Computed values

[DFT (r2SCAN)] GdMoO4Cl (C2/m, monoclinic): quadrupole coupling size (Mo) = 3.96 MHz, highest NQR line (Mo) = 1.18 MHz, field gradient Vzz (Cl) = 3.66 ×10²¹ V/m², field gradient's asymmetry (Cl) = 0.49, quadrupole coupling size (Cl) = 7.23 MHz, highest NQR line (Cl) = 3.76 MHz
[DFT (r2SCAN)] MgZn2TeO6 (C2/c): quadrupole coupling size (Zn) = 8.29 MHz, highest NQR line (Zn) = 2.24 MHz, field gradient Vzz (Te) = -7.26 ×10²¹ V/m², field gradient's asymmetry (Te) = 0.14
[r²SCAN+rVV10] NaTl2AsI6 (R3, rhombohedral): quadrupole coupling size (As) = 3.79 MHz, highest NQR line (As) = 1.90 MHz
[DFT (r2SCAN)] Zr5Ge2Bi2 (Cmce): quadrupole coupling size (Bi) = 185 MHz, highest NQR line (Bi) = 30.4 MHz
[DFT (r2SCAN)] SrCaAu2 (Amm2): quadrupole coupling size (Ca) = 0.675 MHz, highest NQR line (Ca) = 0.138 MHz
[DFT (r2SCAN)] chromium nitride (Cmcm, orthorhombic): quadrupole coupling size (N) = 0.330 MHz, highest NQR line (N) = 0.271 MHz
[r²SCAN+U] Sr2TiTaO6 (P-1, triclinic): quadrupole coupling size (Ti) = 35.3 MHz, highest NQR line (Ti) = 7.50 MHz, field gradient Vzz (Ta) = 6.28 ×10²¹ V/m², field gradient's asymmetry (Ta) = 0.47, quadrupole coupling size (Ta) = 482 MHz, highest NQR line (Ta) = 101 MHz
[r²SCAN+rVV10] Cs2SnI2Cl4 (I4/mmm): quadrupole coupling size (Cl) = 31.1 MHz, highest NQR line (Cl) = 15.6 MHz
[DFT (r2SCAN)] CoCuAs (P4/nmm, tetragonal): quadrupole coupling size (Cu) = 15.6 MHz, highest NQR line (Cu) = 7.81 MHz, field gradient Vzz (As) = -8.00 ×10²¹ V/m², field gradient's asymmetry (As) = 0.00, quadrupole coupling size (As) = 60.2 MHz, highest NQR line (As) = 30.1 MHz
[DFT (r2SCAN)] Zn2AlO2N (Cmc21, orthorhombic): quadrupole coupling size (Al) = 7.27 MHz, highest NQR line (Al) = 2.01 MHz, field gradient Vzz (O) = -0.68 ×10²¹ V/m², field gradient's asymmetry (O) = 0.53, quadrupole coupling size (O) = 0.421 MHz, highest NQR line (O) = 0.121 MHz
[DFT (r2SCAN)] CuAlTeS (Cc, monoclinic): quadrupole coupling size (S) = 7.27 MHz, highest NQR line (S) = 3.96 MHz
[DFT (r2SCAN)] K3ReO2(CN)4 (P-1, triclinic): quadrupole coupling size (O) = 4.39 MHz, highest NQR line (O) = 1.32 MHz
[DFT (r2SCAN)] U2Pd2In (P4/mbm, tetragonal): quadrupole coupling size (In) = 84.0 MHz, highest NQR line (In) = 14.0 MHz
[DFT (r2SCAN)] HfZrMnRh (P4mm): quadrupole coupling size (Zr) = 1.87 MHz, highest NQR line (Zr) = 0.560 MHz, field gradient Vzz (Mn) = 2.21 ×10²¹ V/m², field gradient's asymmetry (Mn) = 0.00, quadrupole coupling size (Mn) = 17.6 MHz, highest NQR line (Mn) = 5.29 MHz
[DFT (r2SCAN)] CaPdAl3 (Pnma, orthorhombic): quadrupole coupling size (Pd) = 37.3 MHz, highest NQR line (Pd) = 10.5 MHz
[DFT (r2SCAN)] BaNiAs2 (Cmcm): quadrupole coupling size (Ni) = 6.51 MHz, highest NQR line (Ni) = 3.34 MHz